DFT results

r2SCAN+U run on Tl2Pb2VO5 (P21/m) (remark: the magnetic order is undecided) finished: magnetic moment = 1.0 μB/formula unit
r2SCAN+rVV10 run on Hg8Cd7TaTe8S8 (P1) (remark: the magnetic order is undecided) finished: magnetic moment = 0.00 μB/formula unit
GGA-PBEsol run on TlCoF3 (P4/mmm) (remark: doubtful: it relaxed to a cell whose proportions differ from the given one's by over 8%) finished: magnetic moment = 0.00 μB/formula unit
r2SCAN0 run on BaY3Si8CN13 (P3) finished: magnetic moment = 0.00 μB/formula unit